At the MS2 level, rhombohedral ScCuGa2 (R-3m, No. 166) (remark: doubtful: it includes the strain energy of another functional's geometry) shows an enthalpy of formation of -0.43 eV atom⁻¹.

At the r²SCAN level, rhombohedral Sc4Cu2AuAl (R-3m, No. 166) shows a total DOS at the Fermi energy calculated with SOC of 0.59 per eV per atom.